Computed values

alpha-GaAsO$_{4}$ by optB86b-vdW => compression modulus 37 GPa
Zr3Al (Pm-3n) by DFT (r2SCAN) => compression modulus 102 GPa
trigonal Mn$_{2}$CoCsO$_{6}$ (P$\bar{3}$1m) by r²SCAN+U => compression modulus 70 GPa
tetragonal NbRu$_{2}$Ge (I4/mmm) by DFT (r2SCAN) => compression modulus 251 GPa
tetragonal Al$_{2}$CrW (P4mm) by DFT (r2SCAN) => compression modulus 185 GPa
AgAlSnS4 (C2) by PET-OMAD-S (machine-learned potential) => compression modulus 32 GPa
monoclinic SnIn$_{3}$Pt$_{3}$PdTi$_{4}$Li$_{3}$ (Cm) by r²SCAN+rVV10 => compression modulus 136 GPa
orthorhombic Ni$_{3}$Co$_{4}$Pt (Pmm2) by SevenNet-0 (machine-learned potential) => compression modulus 219 GPa
trigonal TiCsO$_{6}$Br (P312) by DFT (LDA) => compression modulus 64 GPa
Sr3Mg6In5 (Immm) by DFT (r2SCAN) => compression modulus 37 GPa
cubic SnCo$_{7}$ (Fm$\bar{3}$m) by PET-OMat-S (machine-learned potential) => compression modulus 159 GPa
rhombohedral WV$_{3}$Zr$_{2}$ (R$\bar{3}$m) by DFT (r2SCAN) => compression modulus 138 GPa
hexagonal InWTaC (P$\bar{6}$m2) by PET-MAD-S 1.6 (machine-learned potential) => compression modulus 158 GPa
hexagonal Cs$_{3}$OAt (P6$_{3}$/mmc) by r²SCAN+rVV10 => compression modulus 12 GPa
rhombohedral AuMn$_{2}$N (R$\bar{3}$m) by PET-OMat-S (machine-learned potential) => compression modulus 144 GPa
tetragonal Zn$_{3}$Pt$_{4}$Mn (I4/mmm) by DFT (r2SCAN) => compression modulus 190 GPa
trigonal Cu$_{2}$Mn$_{2}$Ca$_{3}$P$_{4}$ (P$\bar{3}$m1) by DFT (r2SCAN) => compression modulus 74 GPa
Ca2SF2 (P-3m1) by DFT (r2SCAN) => compression modulus 73 GPa
triclinic Ni$_{2}$AgF$_{6}$ (P$\bar{1}$) by r²SCAN+U => compression modulus 61 GPa
rhombohedral Sn$_{4}$Ti$_{6}$Y (R$\bar{3}$m) by DFT (r2SCAN) => compression modulus 101 GPa
monoclinic Mg$_{3}$CaGeN$_{4}$ (Cm) by DFT (r2SCAN) => compression modulus 120 GPa
tetragonal Zn$_{2}$Ru$_{2}$Cr (I4/mmm) by DFT (r2SCAN) => compression modulus 164 GPa
monoclinic TiLi$_{2}$S$_{3}$ (C2/m) by DFT (r2SCAN) => compression modulus 54 GPa
monoclinic Al$_{3}$ZnIr$_{2}$Ca$_{2}$ (Cm) by DFT (r2SCAN) => compression modulus 59 GPa